First-principles data

1. SrNi2P2O8 in P-1: r2SCAN+U unit cell volume (26 atoms) 300.3 Å³
2. bismuth-I: GGA-PBEsol unit cell volume (hexagonal axes, 6 atoms) 206.2 Å³, volume per atom 34.37 Å³
3. α-diplatinum silicide: MACE-MPA-0 (machine-learned potential) (remark: doubtful) volume of the conventional unit cell 93.68 Å³, number of formula units Z 2, volume per atom 15.61 Å³
4. Al7Ga5 in C2/m: GGA-PBEsol volume of the unit cell (24 atoms) 401.4 Å³
5. Al2In2N3Sb in Pm: PET-OMat-S (machine-learned potential) cell volume (Z = 1) 136.1 Å³, volume per atom 17.02 Å³
6. MgY2Sb2 in P4/mbm: GGA-PBE cell volume (Z = 2) 272.8 Å³
7. Ni4InSn7 in P-43m: SCAN cell volume 235.4 Å³, number of atoms in the cell 12
8. Al4CuTi in Cmmm: LDA cell volume V (Z = 2) 208.2 Å³
9. WV2 in C2/m: HSE12s volume of the unit cell 83.70 Å³, number of formula units Z 2
10. In3Mg in Pm-3m: HSE cell volume V 98.42 Å³, number of formula units Z 1
11. C2Si3 in C2/m: GGA-PBEsol conventional cell volume (20 atoms) 242.2 Å³
12. Rb4BaCaH8 in Pmna: r²SCAN unit cell volume 675.6 Å³, number of formula units Z 2, volume per atom 24.13 Å³
13. magnesium molybdate in Cmcm: rVV10 conventional cell volume 320.0 Å³, number of formula units Z 4, volume per atom 13.33 Å³
14. GaLa6Si2 in Immm: r²SCAN conventional cell volume 1092 Å³, number of formula units Z 4
15. Fe3Li4Ge in R32: GGA-PBE volume of the unit cell (hexagonal axes, 48 atoms) 686.4 Å³
16. Sn2GeSiO8 in P2/m: MACE-MPA-0 (machine-learned potential) volume of the unit cell 128.0 Å³, number of formula units Z 1, volume per atom 10.67 Å³
17. ordered GaTe0.5Se0.5 in R3m: PBE+D3(BJ) unit cell volume (hexagonal axes, 12 atoms) 326.0 Å³
18. Nb2HgCuS4 in R3m: r²SCAN cell volume (hexagonal axes, Z = 3) 465.1 Å³
19. GaMgSc2C in P4/mmm: r²SCAN volume of the conventional unit cell (5 atoms) 86.70 Å³
20. Al6Ti3ZrHf2 in C2/m: r²SCAN unit cell volume (24 atoms) 419.2 Å³
21. Mn3Ge in Fm-3m: HSE (remark: doubtful) unit cell volume 258.4 Å³, number of atoms in the cell 16
22. Al3Pt2 in P-3m1: r²SCAN volume of the conventional unit cell 80.20 Å³, number of formula units Z 1
23. potassium lutetium sulfide in R-3m: PET-OMAD-S (machine-learned potential) conventional cell volume (hexagonal axes) 288.8 Å³, number of atoms in the cell 12
24. Al3MgEu in F222: PET-OMat-S (machine-learned potential) unit cell volume (Z = 4) 451.7 Å³, volume per atom 22.58 Å³
25. lanthanum sesquiselenide in R-3c: r²SCAN cell volume V (hexagonal axes) 1008 Å³, number of formula units Z 6, volume per atom 33.61 Å³
26. Sn2CaLi in F-43m: RPBE unit-cell volume 445.7 Å³, number of formula units Z 4
27. Zn2Hg2Se2TeS in R3m: PET-OMAD-S (machine-learned potential) conventional cell volume (hexagonal axes, 24 atoms) 624.0 Å³
28. Hf2ZrSiO8 in Amm2: GGA-PBEsol conventional cell volume 256.2 Å³, number of formula units Z 2
29. Y4Te3S4 in C2/m: LDA cell volume 567.6 Å³, number of formula units Z 2, volume per atom 25.80 Å³
30. LiAsSe2 in Cc: r2SCAN+rVV10 volume of the conventional unit cell (Z = 4) 351.0 Å³
31. MoCrSi4 in C2/m: MACE-MPA-0 (machine-learned potential) unit cell volume (12 atoms) 154.9 Å³
32. Zr4ZnAs in P4/mcc: r²SCAN unit cell volume (Z = 2) 239.0 Å³